Simulation summary

crystal, space group, theory, remark, total spin moment per formula unit [μB]
Co3Ir3W2, #187, r²SCAN, another spin order may be lower, 3.61
C54 TiSi2, #70, PBEsol, -, 0.00
Li2Cu5Si4O14, P-1, r2SCAN+U, -, 0.00
Ir12Lu11Sr, #65, r²SCAN, -, 0.00
Co2Al, Pnma, r²SCAN, -, 3.0
ZnCuNaS2, #10, r²SCAN, -, 0.00
Fe2SeTe, #187, PBE, another spin order may be lower, 3.39
MnCs2I4, #121, r2SCAN+U+rVV10, the magnetic order is undecided, 5.00